Ca2YLuCo4Ge4 (C2/m, no. 12); PET-OMat-S (machine-learned potential); volume of the conventional unit cell 446.9 Å³; number of atoms in the cell 24
magnesium tin tungsten oxide (Mg23SnW8O48) (P1, no. 1); r2SCANh; unit cell volume 823.2 Å³; number of formula units Z 1
FeCoPt2 (Fm-3m); revPBE (remark: not the ground state); unit cell volume (Z = 4) 229.8 Å³; volume per atom 14.37 Å³
AlInGaPSb2 (C2221, no. 20); DFT (PBEsol); volume of the conventional unit cell 658.1 Å³; number of formula units Z 4
W2Mo2S5Se3 (Cm, no. 8); rev-vdW-DF2; unit cell volume 454.0 Å³; number of formula units Z 2
Ba-Au compound BaAu2 (P6/mmm, no. 191); r2SCAN meta-GGA; cell volume V 85.14 Å³; number of formula units Z 1
LiMnPO4 (Pnma); BLYP; unit cell volume (28 atoms) 317.8 Å³
NpS (Fm-3m); OFR2; volume of the unit cell 165.5 Å³; number of formula units Z 4; volume per atom 20.69 Å³
ScCoGe2 (Pbam); r2SCAN meta-GGA; cell volume (48 atoms) 731.5 Å³
Sn7Se5Te2 (R-3m, no. 166); r2SCAN meta-GGA; conventional cell volume (hexagonal axes, 42 atoms) 1202 Å³
ScHfRuCo (P4mm); r2SCAN meta-GGA; volume of the unit cell (Z = 1) 64.65 Å³
Fe2SbF9 (C2, no. 5); DFT (PBE); unit cell volume 345.4 Å³; number of formula units Z 2
VFeCoGe (F-43m); r2SCAN meta-GGA; unit cell volume (Z = 4) 186.6 Å³
Sr-Pt-In compound SrPtIn2 (Cmcm, no. 63); MACE-MPA-0 (machine-learned potential); unit-cell volume 401.6 Å³; number of formula units Z 4; volume per atom 25.10 Å³
alpha-ZrSb2; r2SCAN meta-GGA; unit cell volume 594.7 Å³; number of atoms in the cell 24
hafnium manganese phosphide (HfMn4P2) (P42/mnm, no. 136); r2SCAN meta-GGA; conventional cell volume 180.3 Å³; number of formula units Z 2
Cd5S2Se2Te (I-4m2, no. 119); DFT (PBE); cell volume (20 atoms) 588.9 Å³
C9H9ClO (Fdd2, no. 43); r2SCAN+rVV10; unit cell volume 3146 Å³; number of formula units Z 16
Pb4GeTe5 (R-3m, no. 166); r2SCAN meta-GGA; cell volume (hexagonal axes) 994.9 Å³; number of formula units Z 3
Th4Sb3Te (Cmmm, no. 65); r2SCAN meta-GGA; cell volume V 515.4 Å³; number of formula units Z 2; volume per atom 32.21 Å³
Sr3SiH2 (Cmcm, no. 63); HSE06 hybrid DFT; unit cell volume (Z = 4) 607.5 Å³
K2BiSbF12 (Cmmm, no. 65); PET-OMAD-S (machine-learned potential); conventional cell volume 563.2 Å³; number of formula units Z 2
LiAg2PCl6 (R3, no. 146); r2SCAN+D3(BJ); unit cell volume (hexagonal axes, Z = 3) 940.4 Å³
Cs-Rb-Sn-Bi compound Cs3RbSn4Bi4 (Cm, no. 8); r2SCAN meta-GGA; conventional cell volume 1041 Å³; number of atoms in the cell 24; volume per atom 43.39 Å³
Ti6Re5Ir (Immm); r2SCAN meta-GGA; unit cell volume 357.8 Å³; number of formula units Z 2
ordered ZnS0.5Te0.5 (P3m1, no. 156); PET-OMat-S+D3(BJ) (machine-learned potential); unit cell volume (4 atoms) 94.94 Å³
Ti-Nb-Al compound Ti2NbAl3 (P-3m1, no. 164); mBEEF; unit cell volume 97.02 Å³; number of formula units Z 1
cobalt nitride (Co3N) (P6322, no. 182); r2SCAN meta-GGA; volume of the unit cell 77.36 Å³; number of formula units Z 2
lead titanium ruthenium oxide (Pb2TiRuO6) (Pm, no. 6); SCAN+rVV10; unit-cell volume (Z = 1) 136.8 Å³; volume per atom 13.68 Å³
Y-Rh-In-Sn compound Y3RhIn3Sn2 (P-62m, no. 189); r2SCAN meta-GGA; unit cell volume (9 atoms) 216.1 Å³
Mg2GaO2(BO3) (P2/m, no. 10); r2SCAN meta-GGA; unit cell volume (18 atoms) 171.0 Å³
ordered W0.5Mo0.5Pt (Pmm2, no. 25); DFT (PBEsol); unit-cell volume (4 atoms) 59.86 Å³